rock-salt MgSe (Fm-3m) | derived from r²SCAN and from the RPA on formation and cohesion (on r²SCAN's orbitals) | excess of the RPA's formation energy over the functional's: -0.07 eV per atom